Simulation summary

Q: What does DFT (r2SCAN) give for Na4CuPu3S8 (No. 166)?
A: The μ_0M_s is 0.43 T and the spin polarization at E_F is 100 %.

Task: estimate the r2SCAN+rVV10 shifted to the HSE06 gap result for RbTl3Np2Se6 (No. 12).
Answer: refractive index at 589 nm in a direction 38° from the a axis 2.76, refractive index for 589 nm light polarised parallel to the b-axis 2.91 and RI at 589 nm (51° from the c axis) 3.03